First-principles data

Formula, Space group, Theory, Result
La4SnSbTe2, P2/m, r2SCAN+rVV10, main component V_zz of the EFG tensor at Sn 1.43 ×10²¹ V/m²; asymmetry parameter of the electric field gradient at Sn 0.39; main component V_zz of the EFG tensor at Sb 2.18 ×10²¹ V/m²; asymmetry parameter of the electric field gradient at Sb 0.55; Sb NQCC (absolute value) 28.6 MHz; highest nuclear quadrupole resonance frequency of antimony 8.15 MHz
Rb2EuMgSb2, P-4m2, r2SCAN+rVV10, main component V_zz of the EFG tensor at Rb -0.98 ×10²¹ V/m²; asymmetry parameter of the electric field gradient at Rb 0.09; Rb NQCC (absolute value) 3.17 MHz; highest nuclear quadrupole resonance frequency of rubidium 1.59 MHz; main component V_zz of the EFG tensor at Eu 2.78 ×10²¹ V/m²; asymmetry parameter of the electric field gradient at Eu 0.00
Ti6C2O2N, C2/m, r2SCAN meta-GGA, main component V_zz of the EFG tensor at C 0.33 ×10²¹ V/m²; asymmetry parameter of the electric field gradient at C 0.02; main component V_zz of the EFG tensor at O -0.52 ×10²¹ V/m²; asymmetry parameter of the electric field gradient at O 0.25; O NQCC (absolute value) 0.323 MHz; highest nuclear quadrupole resonance frequency of oxygen 0.096 MHz
TiNi4Pt, P6/mmm, r2SCAN meta-GGA, main component V_zz of the EFG tensor at Ti -2.14 ×10²¹ V/m²; asymmetry parameter of the electric field gradient at Ti 0.00; Ti NQCC (absolute value) 12.8 MHz; highest nuclear quadrupole resonance frequency of titanium 2.74 MHz; main component V_zz of the EFG tensor at Ni -1.81 ×10²¹ V/m²; asymmetry parameter of the electric field gradient at Ni 0.00